[PBEsol] alpha-tellurium(IV) oxide (No. 92), Pd(Te) center, 1 of 8 replaced: substitution energy = 3.13 eV
[PET-OMat-S (machine-learned potential)] BaGaAl (P4/nmm), In substituting for Ga, 1 in 8: substitution energy = 0.21 eV